Compound; Symmetry; Theory; Result
LiAgF4; C2/c; DFT (r2SCAN); "shear modulus 22.1 GPa; Young's modulus 56.2 GPa; Poisson ratio 0.27; density 4.41 g/cm³; hydrostatic bulk modulus 38.4 GPa; universal anisotropy index 1.0"
Ca₂Pd₅Zn₅; Pmmm; DFT (r2SCAN); "shear modulus 41.8 GPa; Young's modulus 110 GPa; Poisson ratio 0.32; density 7.50 g/cm³; hydrostatic bulk modulus 99.6 GPa; universal anisotropy index 0.15"
C₂H₆Br₂S; P2₁/c; r2SCAN+rVV10; "shear modulus 5.2 GPa; Young's modulus 13.5 GPa; Poisson ratio 0.30; density 2.47 g/cm³; hydrostatic bulk modulus 11.1 GPa; universal anisotropy index 1.4"
V2SiC; P63/mmc; DFT (r2SCAN); "shear modulus 130 GPa; Young's modulus 326 GPa"
MgHfCu2; P4/mmm; DFT (r2SCAN); "shear modulus 44.2 GPa; Young's modulus 114 GPa; Poisson ratio 0.29; density 8.44 g/cm³; hydrostatic bulk modulus 90.2 GPa; universal anisotropy index 1.0"
Ba₃Sr₄O₇; Immm; r2SCAN+rVV10; "shear modulus 47 GPa; Young's modulus 120 GPa"
Sc₃CrMn₈; P1; DFT (r2SCAN); "shear modulus 53.0 GPa; Young's modulus 124 GPa; Poisson ratio 0.17; density 5.18 g/cm³; hydrostatic bulk modulus 62.0 GPa; universal anisotropy index 0.14"
AgPdTe4; P2/m; r2SCAN+rVV10; "shear modulus 23.2 GPa; Young's modulus 61.5 GPa; Poisson ratio 0.32; density 7.84 g/cm³; hydrostatic bulk modulus 55.8 GPa; universal anisotropy index 1.8"
HfTi₄Ru; C2/m; DFT (r2SCAN); "shear modulus 71.7 GPa; Young's modulus 183 GPa; Poisson ratio 0.28; density 7.65 g/cm³; hydrostatic bulk modulus 139 GPa; universal anisotropy index 0.04"
Sc₃CuO; Cmcm; DFT (r2SCAN); "shear modulus 55 GPa; Young's modulus 140 GPa"
RbZr2N3; P-3m1; DFT (r2SCAN); "shear modulus 79 GPa; Young's modulus 199 GPa"
KAlSb₄; Pnma; DFT (r2SCAN); "shear modulus 17 GPa; Young's modulus 41 GPa"
Ba4SrAl6; P-6m2; DFT (r2SCAN); "shear modulus 16.8 GPa; Young's modulus 42.3 GPa; Poisson ratio 0.26; density 3.78 g/cm³; hydrostatic bulk modulus 28.9 GPa; universal anisotropy index 0.27"
Sc₂NiPt; P4/mmm; DFT (r2SCAN); "shear modulus 47.8 GPa; Young's modulus 128 GPa; Poisson ratio 0.34; density 8.51 g/cm³; hydrostatic bulk modulus 134 GPa; universal anisotropy index 0.19"
MgIr₂Cu; C2/m; DFT (r2SCAN); "shear modulus 76.0 GPa; Young's modulus 202 GPa; Poisson ratio 0.33; density 13.9 g/cm³; hydrostatic bulk modulus 197 GPa; universal anisotropy index 1.8"
LuMn₂Ge₂; I4/mmm; DFT (r2SCAN); "shear modulus 53 GPa; Young's modulus 130 GPa"
La₂CuAl₇; P4mm; DFT (r2SCAN); "shear modulus 51.3 GPa; Young's modulus 127 GPa; Poisson ratio 0.23; density 4.33 g/cm³; hydrostatic bulk modulus 79.2 GPa; universal anisotropy index 0.21"
Ta₂Ru; I4/mmm; DFT (r2SCAN); shear modulus 84 GPa
Y2InN; P63/mmc; DFT (r2SCAN); "shear modulus 55.5 GPa; Young's modulus 138 GPa; Poisson ratio 0.24; density 6.00 g/cm³; hydrostatic bulk modulus 90.1 GPa; universal anisotropy index 0.01"
CaTaIr; P4/nmm; DFT (r2SCAN); "shear modulus 37.9 GPa; Young's modulus 99.4 GPa; Poisson ratio 0.31; density 9.75 g/cm³; hydrostatic bulk modulus 81.6 GPa; universal anisotropy index 0.54"
Sr2Rh4AgSb3; P-4m2; DFT (r2SCAN); "shear modulus 26.9 GPa; Young's modulus 74.4 GPa; Poisson ratio 0.38; density 8.17 g/cm³; hydrostatic bulk modulus 102 GPa; universal anisotropy index 0.94"
NiV₉O₁₅; P1̄; r2SCAN+U; "shear modulus 89 GPa; Young's modulus 236 GPa"
Y₂Pt₆P; R3̄m; DFT (r2SCAN); "shear modulus 65.5 GPa; Young's modulus 176 GPa; Poisson ratio 0.34; density 14.6 g/cm³; hydrostatic bulk modulus 187 GPa; universal anisotropy index 0.26"
Sc3Co2Ge3; Cmcm; DFT (PBEsol); "shear modulus 59 GPa; Young's modulus 153 GPa"
CaMnFeC₂; I4̄m2; DFT (r2SCAN); "shear modulus 56.1 GPa; Young's modulus 145 GPa; Poisson ratio 0.30; density 4.83 g/cm³; hydrostatic bulk modulus 119 GPa; universal anisotropy index 2.8"
Pt₆Zn₅In; Immm; DFT (r2SCAN); "shear modulus 69.7 GPa; Young's modulus 186 GPa; Poisson ratio 0.34; density 15.1 g/cm³; hydrostatic bulk modulus 190 GPa; universal anisotropy index 0.39"
Ag2AlBSe4; I-4; DFT (r2SCAN); "shear modulus 18 GPa; Young's modulus 49 GPa"
CeRu₃Si₂; P6/mmm; DFT (r2SCAN); "shear modulus 68.1 GPa; Young's modulus 182 GPa; Poisson ratio 0.33; density 8.51 g/cm³; hydrostatic bulk modulus 177 GPa; universal anisotropy index 6.8"
Ti4AlC2Se; P-6m2; DFT (r2SCAN); "shear modulus 126 GPa; Young's modulus 296 GPa; Poisson ratio 0.18; density 4.88 g/cm³; hydrostatic bulk modulus 155 GPa; universal anisotropy index 0.01"
MoPd5Ag2; I4/mmm; DFT (r2SCAN); "shear modulus 64.1 GPa; Young's modulus 170 GPa; Poisson ratio 0.33; density 11.3 g/cm³; hydrostatic bulk modulus 166 GPa; universal anisotropy index 0.46"
Mo₂CoB₂; Immm; DFT (r2SCAN); "shear modulus 211 GPa; Young's modulus 521 GPa"
Pt₂AuZn; R3̄m; DFT (r2SCAN); "shear modulus 47.0 GPa; Young's modulus 131 GPa; Poisson ratio 0.39; density 17.6 g/cm³; hydrostatic bulk modulus 194 GPa; universal anisotropy index 1.2"